r2SCAN run on Ni2Pt6Ga [C2/m] finished: Fermi-level DOS including spin-orbit effects = 0.66 per eV per atom